optB88-vdW gives Pt3TeS3Se2 (P3m1) a volume of the unit cell (9 atoms) of 190.1 Å³.

DFT-r2SCAN gives Sc5Co8Sn3 (Pm-3m) a volume of the unit cell of 242.7 Å³ and a number of atoms in the cell of 16.

rigid-ion Morse (force field) predicts that Ba3CaO4 (Pm-3m) has a volume of the unit cell of 153.9 Å³ and a number of atoms in the cell of 8.

DFT-r2SCAN predicts that Au2Al2S3Te (C2) (remark: doubtful: two programs disagree under PBEsol) has a volume of the unit cell of 372.9 Å³ and a number of formula units Z of 2.

DFT-r2SCAN gives TaCoRh6 (P4/mmm) a volume of the unit cell of 111.5 Å³, a number of formula units Z of 1 and a volume per atom of 13.94 Å³.

DFT-r2SCAN gives LiNdTiO4 (P4/nmm) a volume of the unit cell (14 atoms) of 167.4 Å³.

DFT-r2SCAN gives TaMo7 (I4/mmm) a volume of the unit cell of 254.4 Å³ and a number of formula units Z of 2.

DFT (LDA) predicts that Ag2CdPbS2Se2 (Fmm2) has a volume of the unit cell of 816.0 Å³ and a number of atoms in the cell of 32.

DFT-HSE06 gives Fe2Co3Pd (P4mm) (remark: doubtful: the cell isn't fully relaxed) a volume of the unit cell of 76.15 Å³ and a number of formula units Z of 1.

DFT-r2SCAN predicts that In2W2O7 (Pbam) has a volume of the unit cell (Z = 2) of 334.6 Å³.

DFT-r2SCAN gives Sc2FeSi2 (P4/mbm) a volume of the unit cell (Z = 2) of 164.2 Å³.

DFT-r2SCAN predicts that LaRuAs2 (R-3m) has a volume of the unit cell (hexagonal axes) of 243.6 Å³, a number of atoms in the cell of 12 and a volume per atom of 20.30 Å³.

DFT-PBEsol gives GaB4As2P2Sb (P1) a volume of the unit cell of 150.2 Å³ and a number of atoms in the cell of 10.

OFR2 predicts that ordered Mg0.4Zn0.6O (R3m) has a volume of the unit cell (hexagonal axes) of 353.2 Å³ and a number of atoms in the cell of 30.

DFT-r2SCAN gives cesium ruthenate(VI) (Pnma) a volume of the unit cell (28 atoms) of 633.9 Å³ and a volume per atom of 22.64 Å³.

SevenNet-0 (machine-learned potential) predicts that MgZnSi2O6 (I222) has a volume of the unit cell of 576.6 Å³ and a number of formula units Z of 4.

DFT-r2SCAN predicts that GaAlO3 (P6_3/mmc) has a volume of the unit cell (Z = 2) of 95.00 Å³ and a volume per atom of 9.500 Å³.

r2SCAN+SOC gives HfPt6Al (P4/mmm) a volume of the unit cell (8 atoms) of 122.9 Å³.

DFT-r2SCAN predicts that D019 Ti3In has a volume of the unit cell (Z = 2) of 143.8 Å³.

HISS predicts that MoCrB2 (Amm2) has a volume of the unit cell of 72.48 Å³, a number of atoms in the cell of 8 and a volume per atom of 9.060 Å³.

DFT-r2SCAN predicts that AuSc2NpO8 (C2/m) has a volume of the unit cell (Z = 2) of 310.8 Å³.

rVV10 predicts that Zr3Se4TeS (Cm) has a volume of the unit cell of 481.5 Å³ and a number of formula units Z of 2.

DFT-r2SCAN predicts that V3Mn2Fe (P4/mmm) (remark: doubtful) has a volume of the unit cell (6 atoms) of 79.57 Å³.

DFT-PBEsol gives BaPdZn3 (I4mm) a volume of the unit cell (Z = 2) of 206.9 Å³.